{"compound": "Ba₂BiScO₆", "space_group": "Fm-3m", "method": "r2SCAN shifted to the HSE06 gap", "photon energy at which the direct absorption coefficient reaches 10 μm⁻¹ [eV]": 4.35, "direct absorption coefficient at 589 nm [per μm]": 0.00, "ideal solar cell efficiency for a 0.5 μm thick absorber with direct absorption only [%]": 0.0}
{"compound": "Cs3TeO4Cl", "space_group": "P-43m", "method": "r2SCAN+rVV10 shifted to the HSE06 gap", "photon energy at which the direct absorption coefficient reaches 10 μm⁻¹ [eV]": 5.65, "direct absorption coefficient at 589 nm [per μm]": 0.00, "ideal solar cell efficiency for a 0.5 μm thick absorber with direct absorption only [%]": 0.0}
{"compound": "elpasolite Cs2KAlF6", "space_group": "Fm-3m", "method": "r2SCAN shifted to the HSE06 gap", "photon energy at which the direct absorption coefficient reaches 10 μm⁻¹ [eV]": 10.11, "direct absorption coefficient at 589 nm [per μm]": 0.00, "ideal solar cell efficiency for a 0.5 μm thick absorber with direct absorption only [%]": 0.0}
{"compound": "Cs₂AgI₅", "space_group": "Fmmm", "method": "r2SCAN+rVV10 shifted to the HSE06 gap", "photon energy at which the direct absorption coefficient reaches 10 μm⁻¹ [eV]": 1.79, "ideal solar cell efficiency for a 0.5 μm thick absorber with direct absorption only [%]": 26.4}
{"compound": "TlBi₃F₁₀", "space_group": "Fm-3m", "method": "r2SCAN shifted to the HSE06 gap", "photon energy at which the direct absorption coefficient reaches 10 μm⁻¹ [eV]": 5.88, "direct absorption coefficient at 589 nm [per μm]": 0.00, "ideal solar cell efficiency for a 0.5 μm thick absorber with direct absorption only [%]": 0.0}
{"compound": "K₂LiAgF₆", "space_group": "Fm-3m", "method": "r2SCAN shifted to the HSE06 gap", "photon energy at which the direct absorption coefficient reaches 10 μm⁻¹ [eV]": 3.06, "direct absorption coefficient at 589 nm [per μm]": 0.00, "ideal solar cell efficiency for a 0.5 μm thick absorber with direct absorption only [%]": 5.0}
{"compound": "Cu2Sn2Cl7", "space_group": "C2/m", "method": "r2SCAN+rVV10 shifted to the HSE06 gap", "photon energy at which the direct absorption coefficient reaches 10 μm⁻¹ [eV]": 1.36, "ideal solar cell efficiency for a 0.5 μm thick absorber with direct absorption only [%]": 27.4}
{"compound": "K₂LuIO₆", "space_group": "Fm-3m", "method": "r2SCAN shifted to the HSE06 gap", "photon energy at which the direct absorption coefficient reaches 10 μm⁻¹ [eV]": 5.33, "direct absorption coefficient at 589 nm [per μm]": 0.00, "ideal solar cell efficiency for a 0.5 μm thick absorber with direct absorption only [%]": 0.0}
{"compound": "Cs₂PrNpO₆", "space_group": "Fm-3m", "method": "r2SCAN shifted to the HSE06 gap", "photon energy at which the direct absorption coefficient reaches 10 μm⁻¹ [eV]": 3.98, "direct absorption coefficient at 589 nm [per μm]": 0.00, "ideal solar cell efficiency for a 0.5 μm thick absorber with direct absorption only [%]": 1.3}
{"compound": "Fr₂KLaF₆", "space_group": "Fm-3m", "method": "r2SCAN shifted to the HSE06 gap", "photon energy at which the direct absorption coefficient reaches 10 μm⁻¹ [eV]": 9.10, "direct absorption coefficient at 589 nm [per μm]": 0.00, "ideal solar cell efficiency for a 0.5 μm thick absorber with direct absorption only [%]": 0.0}
{"compound": "Fr₂TlGdF₆", "space_group": "Fm-3m", "method": "r2SCAN shifted to the HSE06 gap", "photon energy at which the direct absorption coefficient reaches 10 μm⁻¹ [eV]": 6.36, "direct absorption coefficient at 589 nm [per μm]": 0.00, "ideal solar cell efficiency for a 0.5 μm thick absorber with direct absorption only [%]": 0.0}
{"compound": "Ba2GdUO6", "space_group": "Fm-3m", "method": "r2SCAN+U shifted to the HSE06 gap", "photon energy at which the direct absorption coefficient reaches 10 μm⁻¹ [eV]": 5.70, "direct absorption coefficient at 589 nm [per μm]": 0.00, "ideal solar cell efficiency for a 0.5 μm thick absorber with direct absorption only [%]": 0.0}
{"compound": "Rb₂LiGdF₆", "space_group": "Fm-3m", "method": "r2SCAN shifted to the HSE06 gap", "photon energy at which the direct absorption coefficient reaches 10 μm⁻¹ [eV]": 9.85, "direct absorption coefficient at 589 nm [per μm]": 0.00, "ideal solar cell efficiency for a 0.5 μm thick absorber with direct absorption only [%]": 0.0}
{"compound": "aluminogermanate sodalite Na₄Al₃Ge₃O₁₂Cl", "method": "r2SCAN shifted to the HSE06 gap", "photon energy at which the direct absorption coefficient reaches 10 μm⁻¹ [eV]": 6.91, "direct absorption coefficient at 589 nm [per μm]": 0.00, "ideal solar cell efficiency for a 0.5 μm thick absorber with direct absorption only [%]": 0.0}
{"compound": "Rb₂NaDyCl₆", "space_group": "Fm-3m", "method": "r2SCAN+rVV10 shifted to the HSE06 gap", "photon energy at which the direct absorption coefficient reaches 10 μm⁻¹ [eV]": 6.82, "direct absorption coefficient at 589 nm [per μm]": 0.00, "ideal solar cell efficiency for a 0.5 μm thick absorber with direct absorption only [%]": 0.0}
{"compound": "Mg3Cr2Si3O12", "space_group": "Ia-3d", "method": "r2SCAN+U shifted to the HSE06 gap", "photon energy at which the direct absorption coefficient reaches 10 μm⁻¹ [eV]": 6.92, "direct absorption coefficient at 589 nm [per μm]": 0.00, "ideal solar cell efficiency for a 0.5 μm thick absorber with direct absorption only [%]": 0.0}